compound	space group	system	theory	remark	result	lab value
HgCd2Se3	Cc	-	Boltzmann equation in r2SCAN+rVV10	-	lattice thermal conductivity anisotropy ratio κ_max/κ_min at 300 K (BTE, r2SCAN) 1.18; 300 K lattice thermal conductivity (LTC) in the lowest-κ direction from r2SCAN Boltzmann transport calculations 0.64 W/(m·K); r2SCAN Boltzmann-equation mean phonon linewidth relative to frequency at 300 K 4.22 %; mean κ_lat at T = 300 K obtained by solving the phonon Boltzmann equation with r2SCAN force constants 0.71 W/(m·K)	-
orthorhombic SiP2	Pbam	O replacing P, on the 4g position, fractional coordinates 0.17, 0.3, 0	r2SCAN+rVV10 with HSE06 band edges	-	0–0 transition energy for hole capture starting from charge state 0 1.01 eV; reorganization energy for hole capture by the q = 0 defect 0.48 eV; avg. phonon energy (h⁺ capture at q = 0) 26 meV; Huang–Rhys factor (lower bound) for hole capture in the 0 charge state 18.4; classical barrier for nonradiative hole capture in charge state 0 0.15 eV; vertical emission energy for radiative hole capture by the 0 state 0.53 eV	-
K2Ge2O3	I213	-	HSE06 hybrid DFT	-	computed direct gap E_g^dir 2.46 eV; computed fundamental gap including spin–orbit effects 2.38 eV	-
CsNaNpBr5	C2/c	-	r2SCAN+U	-	atomic volume 42 Å³/atom	-
C2GeSi5	P3m1	-	r2SCAN-L	-	DOS within ~0.2 eV of E_F 0.118 states/eV per atom	-
BaLaAuTeS2	Cmcm	-	r2SCAN+rVV10	has imaginary modes	most negative phonon frequency -23 cm^-1; phonon cut-off frequency ν_max 255 cm^-1; highest LO phonon frequency at Γ 255 cm^-1	-
KSO2Br	Pmmn	B replacing S	the study of a defect (r2SCAN+rVV10, along one configuration coordinate)	-	FWHM of the defect emission band at 300 K 0.66 eV; defect Huang-Rhys factor S 36.6	-
SrCuSi	P63/mmc	-	r2SCAN meta-GGA	-	σ_abs/V for a small spherical nanoparticle in water at λ = 400–700 nm 41 μm²/μm³; σ_abs/V for a small spherical nanoparticle in water at λ = 700–1350 nm 3.4 μm²/μm³	-
Ba4IrO6	R-3c	-	r2SCAN meta-GGA	-	max. atomic spin moment m_s 0.597 Bohr magnetons	-
Hf5In2C3	R-3m	-	r2SCAN meta-GGA	-	σ_abs/V for a small spherical nanoparticle in water at λ = 400–700 nm 15 μm²/μm³; σ_abs/V for a small spherical nanoparticle in water at λ = 700–1350 nm 6.2 μm²/μm³	-
La3Al2I4	P21/m	-	r2SCAN meta-GGA	-	net magnetization 0.2 μB per atom	-
LaPdSb	P63mc	-	r2SCAN meta-GGA	-	atomic volume 26 Å³/atom	-
ZnTi(BO3)2	P21/c	at T = 600 K	r2SCAN meta-GGA	-	lattice heat conductivity 2.1 W/(m·K); isotopically pure lattice thermal conductivity 2.1 W/(m·K); lattice thermal conductivity at a grain size of 100 nm 2.0 W/(m·K); thermal diffusivity due to phonons 0.56 mm²/s; C_V 3.75 MJ/(m³ K); C_v-weighted anharmonic phonon linewidth as % of frequency 6.4	-
grattarolaite (Fe3O3(PO4))	R3m	-	PBEsol+DMFT at 600 K	-	DMFT magnetic-ion character of the band-edge states (lesser of the two edge values, 0 if there is no gap or a broad band defines it) 43 %	-
K3Na8Fe(NO3)2(SO4)6·6H2O	R-3	-	HSE06 hybrid DFT	-	electronic part of the relative permittivity (ε_el) 2.20; optical refractive index 1.48; double refraction 0.049; reflectance R (hν < E_g) 0.038; electronic polarisability 56.4 Å³ per formula unit	refractive index 1.449 (ungemachite, at 589 nm, along c)
C6H11NO5	P1	at p = 1 GPa	HSE06+D3	-	computed E_g^dir 6.711 eV	-